We ran hybrid DFT (HSE06) on monoclinic Co$_{2}$SbBr$_{8}$ (C2/m) and found that its largest magnitude of the magnetisation integrated over one Co-centred atomic sphere is 2.59 μ_B, its largest magnitude of the magnetisation integrated over one Br-centred atomic sphere is 0.13 μ_B and its largest magnitude of the magnetisation integrated over one Sb-centred atomic sphere is 0.11 μ_B.

When monoclinic Cu$_{2}$VO$_{3}$(AsO$_{4}$) (Cm) is calculated with hybrid DFT (HSE06), the largest magnitude of the magnetisation integrated over one Cu-centred atomic sphere is 0.76 μ_B.

When triclinic C$_{14}$H$_{14}$Cl$_{2}$CuN$_{2}$ (P$\bar{1}$) is calculated with hybrid DFT (HSE06), the largest magnitude of the magnetisation integrated over one Cu-centred atomic sphere is 0.67 μ_B.

When tetragonal Tl$_{2}$WOCl$_{5}$ (I4mm) is calculated with hybrid DFT (HSE06), the largest magnitude of the magnetisation integrated over one W-centred atomic sphere is 0.31 μ_B.

We ran hybrid DFT (HSE06) on monoclinic LaCoB$_{5}$O$_{10}$ (P2$_{1}$/c) and found that its largest magnitude of the magnetisation integrated over one Co-centred atomic sphere is 2.65 μ_B.

When Bi2MgRhO6 (P21/c) is calculated with hybrid DFT (HSE06), the largest magnitude of the magnetisation integrated over one Rh-centred atomic sphere is 0.51 μ_B and the largest magnitude of the magnetisation integrated over one O-centred atomic sphere is 0.12 μ_B.

When Na5Cr3F14 (P21/c) is calculated with hybrid DFT (HSE06), the largest magnitude of the magnetisation integrated over one Cr-centred atomic sphere is 2.42 μ_B.

We ran hybrid DFT (HSE06) on orthorhombic Tl$_{3}$TiF$_{6}$ (Immm) and found that its largest magnitude of the magnetisation integrated over one Ti-centred atomic sphere is 0.72 μ_B.

When CuIr2O6 (P321) is calculated with hybrid DFT (HSE06), the largest magnitude of the magnetisation integrated over one Cu-centred atomic sphere is 1.00 μ_B, the largest magnitude of the magnetisation integrated over one Ir-centred atomic sphere is 0.63 μ_B and the largest magnitude of the magnetisation integrated over one O-centred atomic sphere is 0.35 μ_B.

When monoclinic Na$_{3}$Co(CO$_{3}$)(PO$_{4}$) (P2$_{1}$) is calculated with hybrid DFT (HSE06), the largest magnitude of the magnetisation integrated over one Co-centred atomic sphere is 2.62 μ_B.

We ran hybrid DFT (HSE06) on tetragonal MnTaNbO$_{6}$ (P4$_{2}$nm) and found that its largest magnitude of the magnetisation integrated over one Mn-centred atomic sphere is 4.20 μ_B.

We ran hybrid DFT (HSE06) on Cs2CuBr3Cl (Immm) and found that its largest magnitude of the magnetisation integrated over one Cu-centred atomic sphere is 0.64 μ_B.

When triclinic Mn$_{5}$Fe(PO$_{4}$)$_{6}$ (P1) is calculated with hybrid DFT (HSE06), the largest magnitude of the magnetisation integrated over one Mn-centred atomic sphere is 4.30 μ_B and the largest magnitude of the magnetisation integrated over one Fe-centred atomic sphere is 4.04 μ_B.

When monoclinic BaSrCuO$_{3}$ (C2/m) is calculated with hybrid DFT (HSE06), the largest magnitude of the magnetisation integrated over one Cu-centred atomic sphere is 0.62 μ_B.

We ran hybrid DFT (HSE06) on monoclinic Rb$_{2}$K$_{3}$TeO$_{6}$ (C2/m) and found that its largest magnitude of the magnetisation integrated over one O-centred atomic sphere is 0.23 μ_B.

When rhombohedral TlBe$_{2}$MoF$_{8}$ (R$\bar{3}$) is calculated with hybrid DFT (HSE06), the largest magnitude of the magnetisation integrated over one Mo-centred atomic sphere is 1.78 μ_B.